Computed values

Within harmonic phonons (r2SCAN, with PBEsol+U's Born charges), Sr2MnTiO6 (P4/mmm) is found to have a ratio of the lowest phonon gap's upper edge to its lower (1 if there is no gap) by r2SCAN of 1.28, a zero-point energy by r2SCAN of 61.7 meV per atom, a vibrational entropy at 298 K by r2SCAN of 202 J/(mol K) and a harmonic heat capacity at 298 K by r2SCAN of 198 J/(mol K).
As measured, HfN (Fm-3m) has a standard entropy of 45.66 J/(mol K) (298 K). Within r2SCAN+rVV10, harmonic, rocksalt HfN (Fm-3m) is found to have a ratio of the lowest phonon gap's upper edge to its lower (1 if there is no gap) by r2SCAN of 2.73, a zero-point energy by r2SCAN of 59.2 meV per atom and a vibrational entropy at 298 K by r2SCAN of 45.8 J/(mol K).
La4CuSb4 (I-42m) was studied in r2SCAN, harmonic, where its ratio of the lowest phonon gap's upper edge to its lower (1 if there is no gap) by r2SCAN equals 1.09, its zero-point energy by r2SCAN equals 19.9 meV per atom and its vibrational entropy at 298 K by r2SCAN equals 387.0 J/(mol K).
BaAu4Ga4 (I4/m) (element: Ba) was studied in r2SCAN, harmonic, where its ratio of the lowest phonon gap's upper edge to its lower (1 if there is no gap) by r2SCAN equals 1.16, its zero-point energy by r2SCAN equals 20.0 meV per atom, its vibrational entropy at 298 K by r2SCAN equals 414.0 J/(mol K), its mean frequency of Ba's vibrations by r2SCAN equals 64 cm⁻¹, its mean force constant of Ba by r2SCAN equals 38 N/m and its root-mean-square displacement of Ba along one axis at 0 K by r2SCAN equals 0.0488 Å.
BaZr(BO3)2 (R-3c) was studied in r2SCAN, harmonic, where its ratio of the lowest phonon gap's upper edge to its lower (1 if there is no gap) by r2SCAN equals 1.1, its zero-point energy by r2SCAN equals 92.3 meV per atom and its vibrational entropy at 298 K by r2SCAN equals 189 J/(mol K).
MgCdSi2As4 (I-4) was studied in r2SCAN+rVV10, harmonic, where its ratio of the lowest phonon gap's upper edge to its lower (1 if there is no gap) by r2SCAN equals 1.18, its zero-point energy by r2SCAN equals 39.9 meV per atom and its vibrational entropy at 298 K by r2SCAN equals 244.8 J/(mol K).
ZnAlON (Pmc2_1) was studied in r2SCAN, harmonic, where its ratio of the lowest phonon gap's upper edge to its lower (1 if there is no gap) by r2SCAN equals 1.02, its zero-point energy by r2SCAN equals 79.1 meV per atom and its vibrational entropy at 298 K by r2SCAN equals 64.4 J/(mol K).
Zr2MnFe3 (R-3m) was studied in r2SCAN, harmonic, where its ratio of the lowest phonon gap's upper edge to its lower (1 if there is no gap) by r2SCAN equals 1, its zero-point energy by r2SCAN equals 36.4 meV per atom and its vibrational entropy at 298 K by r2SCAN equals 170.4 J/(mol K).
Within r2SCAN, harmonic, MgHfAgB3 (P-3m1) (element: Ag) is found to have a ratio of the lowest phonon gap's upper edge to its lower (1 if there is no gap) by r2SCAN of 1.23, a zero-point energy by r2SCAN of 74.3 meV per atom, a vibrational entropy at 298 K by r2SCAN of 121.8 J/(mol K), a mean frequency of Ag's vibrations by r2SCAN of 81 cm⁻¹, a mean force constant of Ag by r2SCAN of 47 N/m and a root-mean-square displacement of Ag along one axis at 0 K by r2SCAN of 0.0471 Å.
Ti5C3O2 (C2/m) was studied in r2SCAN, harmonic, where its ratio of the lowest phonon gap's upper edge to its lower (1 if there is no gap) by r2SCAN equals 1.15, its zero-point energy by r2SCAN equals 73.7 meV per atom and its vibrational entropy at 298 K by r2SCAN equals 151 J/(mol K).
Mg16Ge7Si8CN32 (Cm) was studied in r2SCAN, harmonic, where its ratio of the lowest phonon gap's upper edge to its lower (1 if there is no gap) by r2SCAN equals 1, its zero-point energy by r2SCAN equals 91.9 meV per atom and its vibrational entropy at 298 K by r2SCAN equals 774 J/(mol K).
LaNiZn (C2/m) was studied in r2SCAN, harmonic, where its ratio of the lowest phonon gap's upper edge to its lower (1 if there is no gap) by r2SCAN equals 1.07, its zero-point energy by r2SCAN equals 22.1 meV per atom and its vibrational entropy at 298 K by r2SCAN equals 125.4 J/(mol K).
Mg2Ag3 (I4/mmm) was studied in r2SCAN+rVV10, harmonic, where its ratio of the lowest phonon gap's upper edge to its lower (1 if there is no gap) by r2SCAN equals 1.54, its zero-point energy by r2SCAN equals 26.9 meV per atom and its vibrational entropy at 298 K by r2SCAN equals 192.5 J/(mol K).
Co8NiPd (P4/m) was studied in r2SCAN, harmonic, where its ratio of the lowest phonon gap's upper edge to its lower (1 if there is no gap) by r2SCAN equals 1, its zero-point energy by r2SCAN equals 35.8 meV per atom and its vibrational entropy at 298 K by r2SCAN equals 291 J/(mol K).
Within r2SCAN, harmonic, LaTh3N4 (Cmmm) (element: Th) is found to have a ratio of the lowest phonon gap's upper edge to its lower (1 if there is no gap) by r2SCAN of 1.14, a zero-point energy by r2SCAN of 39.9 meV per atom, a vibrational entropy at 298 K by r2SCAN of 234.4 J/(mol K), a mean frequency of Th's vibrations by r2SCAN of 110 cm⁻¹, a mean force constant of Th by r2SCAN of 182 N/m and a root-mean-square displacement of Th along one axis at 0 K by r2SCAN of 0.027 Å.
Within r2SCAN, harmonic, BaTaO3 (Pm-3m) is found to have a ratio of the lowest phonon gap's upper edge to its lower (1 if there is no gap) by r2SCAN of 1.18, a zero-point energy by r2SCAN of 56.9 meV per atom and a vibrational entropy at 298 K by r2SCAN of 113.5 J/(mol K).
Within r2SCAN+rVV10, harmonic, WSi2N4 (P-6m2) is found to have a ratio of the lowest phonon gap's upper edge to its lower (1 if there is no gap) by r2SCAN of 1.11, a zero-point energy by r2SCAN of 107.6 meV per atom and a vibrational entropy at 298 K by r2SCAN of 70.0 J/(mol K).
KCu3As2 (C2/m) was studied in r2SCAN+rVV10, harmonic, where its ratio of the lowest phonon gap's upper edge to its lower (1 if there is no gap) by r2SCAN equals 1, its zero-point energy by r2SCAN equals 26.6 meV per atom and its vibrational entropy at 298 K by r2SCAN equals 222.0 J/(mol K).
AlSi2C4P (I-42m) was studied in r2SCAN, harmonic, where its ratio of the lowest phonon gap's upper edge to its lower (1 if there is no gap) by r2SCAN equals 1.11, its zero-point energy by r2SCAN equals 110.0 meV per atom and its vibrational entropy at 298 K by r2SCAN equals 68.0 J/(mol K).
TiTa2B4 (Immm) was studied in r2SCAN, harmonic, where its ratio of the lowest phonon gap's upper edge to its lower (1 if there is no gap) by r2SCAN equals 1.05, its zero-point energy by r2SCAN equals 83.5 meV per atom and its vibrational entropy at 298 K by r2SCAN equals 102.2 J/(mol K).
Within r2SCAN, harmonic, Zr5O2N (C2/c) is found to have a ratio of the lowest phonon gap's upper edge to its lower (1 if there is no gap) by r2SCAN of 1.24, a zero-point energy by r2SCAN of 49.6 meV per atom and a vibrational entropy at 298 K by r2SCAN of 186.4 J/(mol K).
Within r2SCAN, harmonic, Cu3BS4 (I-42m) is found to have a ratio of the lowest phonon gap's upper edge to its lower (1 if there is no gap) by r2SCAN of 1.43, a zero-point energy by r2SCAN of 50.5 meV per atom and a vibrational entropy at 298 K by r2SCAN of 200.8 J/(mol K).
Al3BC (P63cm) was studied in r2SCAN, harmonic, where its ratio of the lowest phonon gap's upper edge to its lower (1 if there is no gap) by r2SCAN equals 1.02, its zero-point energy by r2SCAN equals 83.4 meV per atom and its vibrational entropy at 298 K by r2SCAN equals 65.0 J/(mol K).
MgZr3N4 (Pm-3m) (element: Mg) was studied in r2SCAN, harmonic, where its ratio of the lowest phonon gap's upper edge to its lower (1 if there is no gap) by r2SCAN equals 1.07, its zero-point energy by r2SCAN equals 66.4 meV per atom, its vibrational entropy at 298 K by r2SCAN equals 137.6 J/(mol K), its mean frequency of Mg's vibrations by r2SCAN equals 296 cm⁻¹, its mean force constant of Mg by r2SCAN equals 130 N/m and its root-mean-square displacement of Mg along one axis at 0 K by r2SCAN equals 0.0497 Å.